Computed values

When AgAuIn2 (P21/c) (SL with (m, n) = (2, 2)) is calculated with r2SCAN meta-GGA, the D_calc is 10.50 g/cc, the mean NN distance is 2.828 angstrom, the unit-cell parameter a is 8.646 angstrom, the lattice parameter b is 5.937 angstrom, the length of lattice vector c is 6.588 angstrom and the ∠(a, c) of the conventional cell is 90.01 °.

We ran r²SCAN+rVV10 on amorphous NbLaOx (Nb:La = 71:29) (remark: a learned potential made the glass) and found that its material density is 5.19 g/cc.

When Na2MgZnP2 (P-6m2) is calculated with r2SCAN meta-GGA, the D_calc is 2.62 g/cc and the cohesive energy is 2.58 eV/atom.

We ran r²SCAN+rVV10 on amorphous Zr81Hf19 oxide (remark: a learned potential made the glass) and found that its material density is 6.270 g/cc, its elastic modulus is 132.998 GPa, its average cation coordination is 6.530, its average bond length d_avg is 2.130 angstrom and its formation energy per atom is -3.670 eV/atom.

We ran r²SCAN+rVV10 on amorphous P–Se–S (13 at.% P, 24 at.% Se and 63 at.% S) (remark: a learned potential made the glass) and found that its material density is 2.574 g/cc, its elastic modulus is 10.404 GPa, its average coordination number is 2.126, its average bond length d_avg is 2.154 angstrom and its formation energy per atom is 0.020 eV/atom.

When Sr3P2H4 (R-3m) is calculated with r²SCAN+rVV10, the D_calc is 3.07 g/cc.

We ran r²SCAN+rVV10 on amorphous Si-Al-O-N (cation ratio Si:Al = 86:14, N/(N+O) = 0.59) (remark: a learned potential made the glass) and found that its material density is 2.877 g/cc, its elastic modulus is 184.939 GPa, its average cation coordination is 4.024, its average bond length d_avg is 1.726 angstrom and its formation energy per atom is -1.780 eV/atom.

We ran r2SCAN meta-GGA on CsRbAuAs (Ama2) and found that its D_calc is 5.788 g/cc, its mean NN distance is 3.064 angstrom, its unit-cell parameter a is 6.689 angstrom, its lattice parameter b is 7.783 angstrom, its length of lattice vector c is 10.81 angstrom and its As–neighbour distance averaged over the 2 closest atoms is 2.502 angstrom.